First-principles data

With DFT (LDA), we obtain for AsCo2LaSb in Fmm2 (remark: doubtful: it includes the strain energy of another functional's geometry) an energy of mixing ΔE_mix (reference states: LaCo2As2 and LaCo2Sb2, both in space group I4/mmm) of 6.080 meV atom⁻¹.